Simulation summary

Crystal; Symmetry; Theory; Remark; Highest phonon wavenumber at q = 0 (without LO–TO splitting) [cm^-1]
CoPSe; Pbca; r2SCAN; without LO-TO splitting; 453